{"formula": "Br2Cl6I3Sb", "sg": "#2", "xc": "r2SCAN+rVV10", "elastic constant (C24) [GPa]": 1.0, "elastic constant (C25) [GPa]": 2.1, "elastic constant (C26) [GPa]": -0.3, "elastic constant (C34) [GPa]": 3.5, "elastic constant (C35) [GPa]": 4.8, "elastic constant (C36) [GPa]": -1.7}